First-principles data

CsCrI3 (No. 60)
functional: r2SCAN+rVV10
volume of the unit cell: 774.0 Å³
number of formula units Z: 4

C7H6N4Te3 (No. 2)
functional: HSE06+D3
unit cell volume: 605.1 Å³
number of formula units Z: 2

FeZrF7 (P-1)
functional: r2SCAN+U+rVV10
volume of the unit cell (Z = 2): 222.3 Å³

LiIrAsP (No. 186)
functional: r2SCAN
conventional cell volume (8 atoms): 119.7 Å³

AuGaSe2 (No. 9)
functional: r2SCAN+rVV10
volume of the conventional unit cell: 380.6 Å³
number of atoms in the cell: 16
volume per atom: 23.79 Å³

c-Zr3N4 (No. 220)
functional: revPBE
volume of the unit cell: 317.2 Å³
number of formula units Z: 4

CsOsF6 (R-3m)
functional: PBEsol
unit cell volume (hexagonal axes, Z = 3): 450.1 Å³

Nb5N6 (No. 12)
functional: r2SCAN
unit cell volume: 246.0 Å³
number of atoms in the cell: 22

RbBrF (No. 139)
functional: LDA
unit cell volume (Z = 4): 291.3 Å³

Pd2AlPb3 (No. 42)
functional: optPBE-vdW
cell volume (Z = 4): 551.5 Å³
volume per atom: 22.98 Å³

Co2Zn2Ge (No. 164)
functional: HSE06
conventional cell volume (Z = 1): 66.56 Å³
volume per atom: 13.31 Å³

SrPtO3 (Imma)
functional: PBEsol
cell volume V: 247.2 Å³
number of atoms in the cell: 20

RuP3 (No. 2)
functional: HSE06
unit cell volume (Z = 4): 240.5 Å³
volume per atom: 15.03 Å³

Ca2NI (R-3m)
functional: PBEsol+D3(BJ)
unit cell volume (hexagonal axes, Z = 3): 254.9 Å³

CdZrF6 (No. 225)
functional: PBEsol
unit cell volume (Z = 4): 602.9 Å³

Sn2GePb5 (Cmm2)
functional: AM05
conventional cell volume (Z = 2): 599.8 Å³